DFT results

According to HSEsol, tetragonal AgCsCl<sub>2</sub> has a unit cell volume (8 atoms) of 243.7 Å³ and a volume per atom of 30.46 Å³.

At the hybrid DFT (HSE06) level, AuLaSb<sub>2</sub> [P4/nmm, no. 129] shows a volume of the unit cell of 209.1 Å³ and a number of atoms in the cell of 8.

At the MACE-MPA-0 (machine-learned potential) level, PdRhTi<sub>6</sub> [Pm-3, no. 200] shows a unit cell volume of 126.5 Å³, a number of formula units Z of 1 and a volume per atom of 15.81 Å³.

According to r2SCAN+U, Cu5O2(AsO4)2 [P-1] has a unit-cell volume (Z = 1) of 196.5 Å³ and a volume per atom of 11.56 Å³.

At the DFT (PBEsol) level, Li3Ca4IrN4 [Cmmm] shows a cell volume V of 368.9 Å³ and a number of formula units Z of 2.

At the hybrid DFT (HSE06) level, YPo [P6<sub>3</sub>/mmc, no. 194] shows a volume of the unit cell (4 atoms) of 126.2 Å³.

At the DFT-LDA level, In<sub>2</sub>Sc<sub>2</sub>YN<sub>5</sub> [I4mm, no. 107] shows a conventional cell volume (20 atoms) of 243.1 Å³.

According to PET-OMat-S (machine-learned potential), InTi<sub>3</sub> [Cmcm, no. 63] has a conventional cell volume (Z = 4) of 290.9 Å³ and a volume per atom of 18.18 Å³.

At the DFT (r2SCAN) level, CoFeLuGe<sub>2</sub> [I-4m2, no. 119] shows a unit-cell volume of 158.8 Å³ and a number of formula units Z of 2.

According to WC, Zn<sub>2</sub>RbCl<sub>5</sub> [C2, no. 5] has a unit cell volume of 425.5 Å³, a number of atoms in the cell of 16 and a volume per atom of 26.59 Å³.

According to DFT (r2SCAN), PtSc<sub>2</sub> [P-62m, no. 189] has a cell volume V of 183.8 Å³ and a number of formula units Z of 3.

At the DFT (r2SCAN) level, orthorhombic GeS [Pnma, no. 62] shows a cell volume (Z = 4) of 172.9 Å³.

According to rVV10, PtSn<sub>2</sub>SeS<sub>5</sub> [Cm, no. 8] has a cell volume (18 atoms) of 415.9 Å³.

At the DFT (PBEsol) level, Sn<sub>6</sub>SiGe<sub>3</sub> [R3m, no. 160] shows a unit-cell volume (hexagonal axes) of 885.1 Å³ and a number of formula units Z of 3.

According to AM05, AuAgLa<sub>4</sub>Mg<sub>6</sub> [Fmm2, no. 42] has a unit cell volume of 1242 Å³ and a number of formula units Z of 4.

According to DFT (PBEsol), Mg3Hg2O5 [Immm] has a cell volume V of 232.7 Å³ and a number of formula units Z of 2.